1. tetragonal La5As4N [I4]: r2SCAN+rVV10 5d orbital population per La atom (occupied states) 1.8, DOS-weighted average of E − E_VBM over occupied La 5d states -2.07 eV, 4f orbital population per La atom (occupied states) 0.2, DOS-weighted average of E − E_VBM over occupied La 4f states -1.18 eV, 4s orbital population per As atom (occupied states) 1.5, DOS-weighted average of E − E_VBM over occupied As 4s states -9.45 eV
2. rhombohedral CsAg2YCl6 [R-3]: SevenNet-l3i5 (machine-learned potential) ΔH_f -1.57 eV/atom